Simulation summary

Formula & Symmetry & Case & Functional & Remark & Result \\
\hline
Ba2(BO3)Br & P-3m1 & Be on B's site & hybrid DFT (HSE06) & further charges may be stable & trap level E_t − E_v (+1/0) 0.49 eV; donor ionization energy (+1/0) 4.40 eV; acceptor ionization energy (0/-1) 0.95 eV; trap depth E_c − E_t (0/-1) 3.94 eV \\
Sr2ZnO3 & Pnma & vanadium on the Zn site & hybrid DFT (HSE06) & - & trap level E_t − E_v (+3/+2) 1.36 eV; trap depth E_c − E_t (+3/+2) 2.94 eV; trap level E_t − E_v (+2/+1) 2.32 eV; trap depth E_c − E_t (+2/+1) 1.97 eV; trap level E_t − E_v (+1/0) 3.96 eV; donor ionization energy (+1/0) 0.34 eV \\
Cd3SiO5 & P4/nmm & In_Cd center, Wyckoff position 2c at (0.25, 0.25, 0.46) & hybrid DFT (HSE06) & further charges may be stable & trap level E_t − E_v (+1/0) 2.50 eV; donor ionization energy (+1/0) 0.02 eV \\
Y3AlO6 & Cmc2_1 & Mg_Y center, Wyckoff position 8b at (0.19, 0.39, 0.04) & r2SCAN with HSE06 band edges & - & acceptor ionization energy (0/-1) 1.44 eV; trap depth E_c − E_t (0/-1) 4.63 eV \\
LaAgOTe & P4/nmm & Te vacancy & DD-RSH-CAM & - & trap level E_t − E_v (+2/0) 0.72 eV; trap depth E_c − E_t (+2/0) 1.97 eV; acceptor ionization energy (0/-1) 2.02 eV; trap depth E_c − E_t (0/-1) 0.68 eV \\
zircon-type ScPO4 & I41/amd & S on O's site & hybrid DFT (HSE06) & - & trap level E_t − E_v (+4/+2) 0.53 eV; trap depth E_c − E_t (+4/+2) 6.17 eV; trap level E_t − E_v (+2/0) 1.72 eV; trap depth E_c − E_t (+2/0) 4.97 eV \\
Zn2Si2SbAs3 & C2 & C on Sb's site & r2SCAN with HSE06 band edges & - & acceptor ionization energy (0/-1) 0.02 eV; trap depth E_c − E_t (0/-1) 1.36 eV \\
CdZn7Se8 & F-43m & Zn_i center & r2SCAN with HSE06 band edges & further charges may be stable & trap level E_t − E_v (+2/0) 2.11 eV; trap depth E_c − E_t (+2/0) 0.10 eV \\
HgCd3Te4 & P-43m & Li_Hg center & r2SCAN+rVV10 with HSE06 band edges & - & acceptor ionization energy (0/-1) 0.04 eV; trap depth E_c − E_t (0/-1) 1.08 eV \\
Cu2ZnSnS4 & Pmn21 & Sb on Sn's site & hybrid DFT (HSE06) & - & trap level E_t − E_v (+1/0) 0.53 eV; donor ionization energy (+1/0) 0.69 eV; acceptor ionization energy (0/-1) 0.61 eV; trap depth E_c − E_t (0/-1) 0.61 eV \\
molybdenite (MoS2) & P6_3/mmc & Mn_Mo center & r2SCAN+rVV10 with HSE06 band edges & - & trap level E_t − E_v (+1/0) 0.23 eV; donor ionization energy (+1/0) 1.25 eV; acceptor ionization energy (0/-1) 0.83 eV; trap depth E_c − E_t (0/-1) 0.65 eV; trap level E_t − E_v (-1/-2) 1.40 eV; trap depth E_c − E_t (-1/-2) 0.07 eV \\
MgZnO2 & P3m1 & H_i center & hybrid DFT (HSE06) & - & trap level E_t − E_v (+1/0) 3.46 eV; donor ionization energy (+1/0) 0.08 eV \\
trigonal SbI3 & - & Sb_i center & r2SCAN+rVV10 with HSE06 band edges & further charges may be stable & trap level E_t − E_v (+3/-1) 1.27 eV; trap depth E_c − E_t (+3/-1) 1.34 eV \\
Ag2Ta4O11 & R-3c & Ta_i center & hybrid DFT (HSE06) & further charges may be stable & trap level E_t − E_v (+2/+1) 3.87 eV; trap depth E_c − E_t (+2/+1) 0.26 eV \\
CsNa8B21O36 & I-4 & Gd_Na center, Wyckoff position 8g (0.17, 0.21, 0.26) & DD-RSH-CAM & further charges may be stable; 4f levels left out & trap level E_t − E_v (+2/+1) 7.27 eV; trap depth E_c − E_t (+2/+1) 2.38 eV; trap level E_t − E_v (+1/0) 8.14 eV; donor ionization energy (+1/0) 1.51 eV \\
Ca2BiVO6 & Cmc2_1 & Sn_Bi center & r2SCAN with HSE06 band edges & - & trap level E_t − E_v (+1/0) 2.05 eV; donor ionization energy (+1/0) 2.15 eV; acceptor ionization energy (0/-1) 2.23 eV; trap depth E_c − E_t (0/-1) 1.97 eV \\
BaAg2PdF6 & C2/m & H_i center & hybrid DFT (HSE06) & - & trap level E_t − E_v (+1/0) 1.86 eV; donor ionization energy (+1/0) 1.43 eV; acceptor ionization energy (0/-1) 3.29 eV; trap depth E_c − E_t (0/-1) 0.00 eV \\
bromellite (BeO) & - & (F_O + F_O) complex & DFT (r2SCAN) & - & trap level E_t − E_v (+2/0) 5.99 eV; trap level E_t − E_v (0/-2) 7.47 eV \\
BN & F-43m & Mg on B's site next to Si on B's site & hybrid DFT (HSE06) & at or just beyond a band edge in HSE06 & trap level E_t − E_v (0/-2) 6.10 eV; trap depth E_c − E_t (0/-2) -0.30 eV \\
Mg3Nb2O8 & Cmce & W on Nb's site & DD-RSH-CAM & - & trap level E_t − E_v (+1/0) 5.26 eV; donor ionization energy (+1/0) 2.69 eV; acceptor ionization energy (0/-1) 6.56 eV; trap depth E_c − E_t (0/-1) 1.39 eV; trap level E_t − E_v (-1/-2) 6.95 eV; trap depth E_c − E_t (-1/-2) 1.00 eV \\
Ti2Pt2SnSi & Pm & B_Si center, Wyckoff position 1a (0.25, 0, 0.24) & r2SCAN with HSE06 band edges & - & trap level E_t − E_v (+1/0) 0.12 eV; donor ionization energy (+1/0) 1.31 eV; acceptor ionization energy (0/-1) 0.15 eV; trap depth E_c − E_t (0/-1) 1.28 eV \\
WOF4 & I4 & N_O center & DD-RSH-CAM & further charges may be stable & trap level E_t − E_v (+3/+2) 3.44 eV; trap depth E_c − E_t (+3/+2) 5.60 eV; trap level E_t − E_v (+2/+1) 3.98 eV; trap depth E_c − E_t (+2/+1) 5.06 eV; trap level E_t − E_v (+1/0) 4.07 eV; donor ionization energy (+1/0) 4.97 eV \\
La2MgZnTe5 & Cmc2_1 & V_Zn center & DD-RSH-CAM & - & acceptor ionization energy (0/-1) 0.48 eV; trap depth E_c − E_t (0/-1) 0.93 eV; trap level E_t − E_v (-1/-2) 0.52 eV; trap depth E_c − E_t (-1/-2) 0.89 eV \\
monoclinic Ga2O3 & - & (Hf_Ga + F_O) complex & hybrid DFT (HSE06) & F_O–Hf_Ga(0) has rearranged away from the named sites; at or just beyond a band edge in HSE06 & trap level E_t − E_v (+2/0) 4.22 eV; trap depth E_c − E_t (+2/0) -0.04 eV \\